First-principles data

At the r2SCAN level, the (210) PtSnTe surface (P2_13) shows a γ_surf of 0.90 J/m².